Simulation summary

Be2Mg2STe3 (P-4m2) by LDA => unit cell volume 192.3 Å³, number of formula units Z 1, volume per atom 24.03 Å³
LaAuMgSb2 (P3m1) by r²SCAN => unit cell volume 150.2 Å³, number of atoms in the cell 5
Sr₇CaTi₈O₂₄ (strontium calcium titanium oxide) (#221) by rigid-ion Morse (force field) => unit cell volume 479.5 Å³, number of formula units Z 1, volume per atom 11.99 Å³
Ge₅Te₇ (#12) by r2SCAN+rVV10 => unit cell volume 687.4 Å³, number of formula units Z 2